When LaOPZn (space group #129) is calculated with MACE-MPA-0 (machine-learned potential), the conventional cell volume (8 atoms) is 145.3 Å³.